First-principles data

| Crystal | Space group | Method | Result |
|---|---|---|---|
| MoPt2-type Pt$_2$V | Immm | HSE06 | unit cell volume (Z = 2) 85.37 Å³ |
| PtMo | P4/mmm | LDA | volume of the conventional unit cell (2 atoms) 29.22 Å³; volume per atom 14.61 Å³ |
| Gd3ZnAl | P42nm | PBE | unit cell volume (Z = 4) 521.8 Å³ |
| C$_6$H$_9$Cl$_3$N$_2$O$_5$Sn | P$\bar{1}$ | r2SCAN+rVV10 | unit cell volume 643.2 Å³; number of atoms in the cell 52 |
| Bi$_4$Sc$_5$Se | I4/mmm | BEEF-vdW | conventional cell volume (Z = 2) 531.5 Å³; volume per atom 26.58 Å³ |
| ε-ZrH$_2$ | - | PET-OMAD-S (machine-learned potential) | unit-cell volume 53.58 Å³; number of atoms in the cell 6 |
| ZrTi3Au4In8 | I4/mmm | SevenNet-0 (machine-learned potential) | cell volume V (32 atoms) 649.0 Å³ |
| LiSO$_3$F | C2/m | r2SCAN+rVV10 | cell volume (24 atoms) 291.8 Å³ |
| ordered Hg$_{0.5}$Cd$_{0.5}$Te$_{0.5}$S$_{0.5}$ | I2$_1$2$_1$2$_1$ | r2SCAN+rVV10 | cell volume V 474.2 Å³; number of atoms in the cell 16 |
| HfZrO4 | P21/c | PBE | cell volume (12 atoms) 154.5 Å³ |
| Co1 O7 Se1 W1 | P-1, no. 2 | r2SCAN+U+rVV10 | volume of the conventional unit cell 285.2 Å³; number of formula units Z 2; volume per atom 14.26 Å³ |
| In2Al4NSb5 | P3m1 | PET-OMAD-S (machine-learned potential) | unit cell volume (12 atoms) 328.8 Å³; volume per atom 27.40 Å³ |
| Sc$_{16}$Mg$_7$PbO$_{32}$ | P$\bar{4}$3m | r2SCAN0 | unit cell volume (Z = 1) 676.5 Å³ |
| Ru$_2$CaBa$_3$O$_9$ | P$\bar{3}$m1 | r2SCAN | unit cell volume 206.6 Å³; number of atoms in the cell 15 |
| Ti$_3$Li$_5$Ge$_2$B$_5$O$_{20}$ | P1 | r2SCAN | cell volume V (Z = 1) 364.7 Å³ |
| ZnPrPO | R$\bar{3}$m | MACE-MPA-0 (machine-learned potential) | cell volume V (hexagonal axes, Z = 6) 443.6 Å³ |